Computed values

Crystal	Symmetry	System	Theory	Remark	Result
Mg4Te3S	Pmn21	interstitial Mg	r2SCAN+rVV10 with HSE06 band edges	further charges may be stable	luminescence band width at 300 K for capture of a hole by the defect with charge +1 0.44 eV
BiInS3	P21/m	Sn on Bi's site	r2SCAN+rVV10 with HSE06 band edges	further charges may be stable	luminescence band width at 300 K for capture of a hole by the defect with charge -1 0.33 eV